First-principles data

- ilmenite-type TlSbO₃: r2SCAN+rVV10 phonon contribution to the entropy (T = 50 K) 22.0 J/(mol K), phonon contribution to the entropy (T = 100 K) 48.5 J/(mol K), phonon contribution to the entropy (T = 200 K) 92.5 J/(mol K), phonon contribution to the entropy (T = 298 K) 128.0 J/(mol K), phonon contribution to the entropy (T = 600 K) 203.5 J/(mol K), phonon contribution to the entropy (T = 1000 K) 264.5 J/(mol K)
- tetragonal Ta-Zr-Cr-Ru compound TaZrCrRu (space group P4mm): PBEsol+DMFT γ 11.544 mJ/(mol K²)